Computed values

compound & space group & case & theory & result \\
\hline
CoNiSi & Pnma & (210) surface & RPBE & energy of carbon adsorption with the revised Perdew–Burke–Ernzerhof (RPBE) functional 2.03 eV; energy of oxygen adsorption with the revised Perdew–Burke–Ernzerhof (RPBE) functional -0.14 eV; DFT-RPBE ΔΔE_ads(C − O) 2.17 eV \\
IrCo4Ni & P3m1, No. 156 & - & r2SCAN & density of states within about 0.2 eV of the Fermi energy 0.836 states/eV per atom; spin polarisation near the Fermi level -53.78 %; maximum site-projected spin moment 2.034 Bohr magnetons \\